DFT results

NiCo3 (Pm-3m); EAM (force field); volume of the unit cell 44.38 Å³; number of formula units Z 1; volume per atom 11.10 Å³
Hg3Ir2Sc3 (P-62m); DFT (PBEsol); volume of the unit cell 150.9 Å³; number of atoms in the cell 8
Mg2K2PoO6 (C2/m); r2SCAN meta-GGA; cell volume V 319.7 Å³; number of atoms in the cell 22
Al3Ga2YN6 (Cm); r2SCAN meta-GGA; unit cell volume 285.3 Å³; number of atoms in the cell 24